DFT results

VTa₂Si₂ [P4/mbm, tetragonal]; r2SCAN+SOC; volume of the unit cell (Z = 2) 147.9 Å³; volume per atom 14.79 Å³
Pa₂CoCeO₈ [P4₂/nnm, tetragonal]; r2SCAN+U; cell volume V (Z = 2) 303.4 Å³
SrAgSBr [P4/nmm]; hybrid DFT (HSE06); cell volume V 209.4 Å³; number of formula units Z 2; volume per atom 26.17 Å³
Ba₃O₂Br [P3̄m1, trigonal]; DFT (r2SCAN); volume of the unit cell (Z = 1) 151.5 Å³; volume per atom 25.25 Å³
IrFeTi₂ [Fm3̄m, cubic]; MACE-MPA-0 (machine-learned potential); cell volume V 227.2 Å³; number of atoms in the cell 16
SnHfS₄ [P2/m, monoclinic]; rVV10; volume of the conventional unit cell 140.1 Å³; number of atoms in the cell 6
ordered Hf₀.₅Ti₀.₅O₂ [P2/c, monoclinic]; PET-MAD-S 1.6 (machine-learned potential); volume of the unit cell 152.4 Å³; number of atoms in the cell 12
Pu₃MnNa₃S₈ [R3̄m, rhombohedral]; DFT (r2SCAN); unit cell volume (hexagonal axes) 1075 Å³; number of formula units Z 3